First-principles data

Compound	Symmetry	Functional	Remark	Result
ScAu2Zn	Fm-3m	HSE12s	-	calculated E_gap 0.00 eV
TlNbOBr4	C2, #5	r2SCAN and r2SCAN+rVV10	signs depend on the cell's orientation	electro-optic tensor element r22 10.4 pm/V; electro-optic tensor element r43 7.11 pm/V; electro-optic tensor element r32 2.85 pm/V; electro-optic tensor element r12 2.70 pm/V; electro-optic tensor element r61 2.50 pm/V; electro-optic tensor element r63 -2.27 pm/V